AuCl (F-43m, No. 216) by r²SCAN+rVV10 → unit cell volume (Z = 4) 205.8 Å³
GaScO3 (R3m, No. 160) by SevenNet-0 (machine-learned potential) → volume of the conventional unit cell (hexagonal axes, 15 atoms) 179.1 Å³, volume per atom 11.94 Å³
BeZn4S3Se2 (R3m, No. 160) by HSE → cell volume (hexagonal axes) 602.2 Å³, number of atoms in the cell 30
CdAl2S4 (P-42m) by MACE-MPA-0 (machine-learned potential) → cell volume 161.9 Å³, number of atoms in the cell 7, volume per atom 23.12 Å³
fluorite-type LaH2 by MACE-MPA-0 (a learned potential that was trained on PBE), at its own relaxed structure and not DFT's → cell volume V (12 atoms) 177.2 Å³
Hf3V3Al6C10 (P-3m1, No. 164) by GGA-PBEsol → unit cell volume (Z = 1) 239.4 Å³
W5Mn3 (I4/mmm, No. 139) by HSE (remark: doubtful) → unit cell volume (Z = 2) 242.9 Å³, volume per atom 15.18 Å³
NaNiVO4 (Cmcm, No. 63) by PET-OMat-S (machine-learned potential) → volume of the conventional unit cell (Z = 4) 339.9 Å³